Simulation summary

compound	space group	method	near-Fermi-level density of states (DOS, window half-width ≈ 0.2 eV) [states/eV per atom]	mean magnitude of the group velocity on the Fermi surface [10⁵ m/s]	near-EF spin polarization [%]	G_VRH [GPa]	modulus of elasticity (Hill average) [GPa]	C11 [GPa]
Hf2CrNi	P4/mmm, no. 123	PBEsol	0.980	3.132	-13.58	55.54	148.7	239.9